NaNbS6 (Cmcm) by DFT (r2SCAN) → total spin moment 0.00 μB per formula unit
NiAs-type CrTe (P63/mmc) by DFT (LDA) → net magnetic moment 3.30 μB per formula unit
K$_{3}$YBi$_{2}$ (P6$_{3}$mc, No. 186) by r2SCAN+rVV10 → total magnetic moment 0.00 μB/formula unit
Ti$_{4}$Co$_{3}$ (R-3, No. 148) by DFT (r2SCAN) → net moment 0.8 μB/formula unit
Li$_{2}$MnSiS$_{4}$ (I-4, No. 82) by hybrid DFT (HSE06) → total spin moment 0.00 μB/formula unit
α-MnAs (P6$_{3}$/mmc, No. 194) by PBE0 → total spin moment 4.0 μB per formula unit
KScSe$_{2}$ (R-3m, No. 166) by r2SCAN+rVV10 → total spin moment 0.00 μB/formula unit
orthorhombic CsRuO3 (Pbcm) by DFT (r2SCAN) → total spin moment 3.0 μB per formula unit
Pt2VPdGe2Si2 (Pm) by AM05 (remark: another spin order may be lower) → total spin moment per formula unit 0.55 μB
Ti$_{5}$TaN$_{6}$ (P6$_{3}$/mmc, No. 194) by DFT (r2SCAN) → total magnetic moment per formula unit 0.00 μB
Ca2MgWO6 (P21/c) by r2SCAN+U → magnetic moment 0.00 μB/formula unit
MnFe$_{2}$Pt$_{3}$Ni$_{6}$ (Pmm2, No. 25) by DFT (PBE) (remark: another spin order may be lower) → net moment per formula unit 14.23 μB